DFT results

* BaThBr₆ [Pmma, orthorhombic], barium-on-thorium antisite defect: r2SCAN+rVV10 with HSE06 band edges (remark: further charges may be stable) emission linewidth at room temperature for electron capture by the -1 charge state 0.52 eV